First-principles data

Compound & Space group & Method & Result \\
\hline
CuAl3 & C2/m & DFT (r2SCAN) & cell volume (Z = 2) 117.5 Å³ \\
Se & R-3 & PET-OMat-S+D3(BJ) (machine-learned potential) & cell volume (hexagonal axes, 18 atoms) 466.3 Å³; volume per atom 25.90 Å³ \\
LiI & Fm-3m & MACE-MPA-0 (machine-learned potential) & cell volume (Z = 4) 221.5 Å³ \\
Ti4Ru5Ni & P4/mmm & MACE-MPA-0 (machine-learned potential) & cell volume (Z = 1) 142.0 Å³ \\